Calculated properties

TiIrZn<sub>2</sub> intermetallic (space group Pmmn) by r2SCAN meta-GGA → N(E<sub>F</sub>) with SOC 0.40 per eV per atom, atomization energy per atom with SOC 4.02 eV/atom
Sc5AuSb2 (space group Pbam) by r2SCAN meta-GGA → N(E<sub>F</sub>) with SOC 0.70 per eV per atom